First-principles data

At the DFT (r2SCAN) level, hexagonal Mn₄ZnSnC₂ (P6̄m2) shows a formation enthalpy of 0.01 eV/atom.